Simulation summary

EuMnSbF (space group P4/nmm)
functional: r2SCAN+rVV10
maximum local magnetic moment: 6.71 Bohr magnetons
magnetization: 0.00 T
magnetic energy difference ΔE = E_other − EFM (lowest-energy other order): -165 meV per magnetic atom